Computed values

KRh4O8 (I4/m, #87) by PBE → total magnetic moment 2.09 μB per formula unit
Ba3In2P4 (C2/c, #15) by PBE → total magnetic moment 0.00 μB per formula unit
TbTi4N6 (C2/m, #12) by r²SCAN (remark: 4f moments left out) → total magnetic moment 0.00 μB per formula unit
SnICl (Pnma) by HSE06+D3 → total magnetic moment 0.00 μB per formula unit
Co2AlSi (Fm-3m, #225) by r²SCAN → total magnetic moment 1.23 μB per formula unit
La4Mn (P-3m1) by PBE → total magnetic moment 2.96 μB per formula unit
MgTi2O2(PO4)2 (P21/c, #14) by r²SCAN → total magnetic moment 0.00 μB per formula unit
Mo4CoGaS8 (F-43m, #216) by TASK (remark: another spin order may be lower) → total magnetic moment 2.00 μB per formula unit
Ga2SiO4 (Pna21, #33) by r²SCAN → total magnetic moment 0.00 μB per formula unit
Mg2ZnN2 (P63/mmc) by HSE06 → total magnetic moment 0.00 μB per formula unit
Cr2Te4O11 (P21/c, #14) by r2SCAN+U → total magnetic moment 0.00 μB per formula unit
Li3Al2CrO6 (C2/m) by r2SCAN+U → total magnetic moment 0.00 μB per formula unit
RbBa3As2H (Imm2) by r²SCAN → total magnetic moment 0.00 μB per formula unit
U2PtC2 (I4/mmm, #139) by HSE06 → total magnetic moment 3.78 μB per formula unit
Ba4Ti3O10 (Fmm2, #42) by r²SCAN → total magnetic moment 0.00 μB per formula unit
lead nickelate (Fd-3m, #227) by r²SCAN (remark: the magnetic order is undecided) → total magnetic moment 1.0 μB per formula unit
CeThO4 (R-3m, #166) by r²SCAN → total magnetic moment 0.00 μB per formula unit
Y4FeGa (P-1, #2) by r²SCAN → total magnetic moment 0.00 μB per formula unit
lanthanum tritelluride (P21/m, #11) by r2SCAN+D4 → total magnetic moment 0.00 μB per formula unit
Mn2Pt10AsP (I4/mmm, #139) by PBEsol (remark: another spin order may be lower) → total magnetic moment 8.99 μB per formula unit
Ta2WCo2B4 (C2/m) by PBE → total magnetic moment 0.00 μB per formula unit
CrB-type HfAl (Cmcm, #63) by r2SCAN+rVV10 → total magnetic moment 0.00 μB per formula unit
ThBe2C2 (P-3m1, #164) by r²SCAN → total magnetic moment 0.00 μB per formula unit
manganese sulfate (I-42m, #121) by r2SCAN+U → total magnetic moment 0.00 μB per formula unit